DFT results

According to SevenNet-0 (machine-learned potential), Ba2Sr4ZrO8 [No. 139] has a compression modulus of 83 GPa.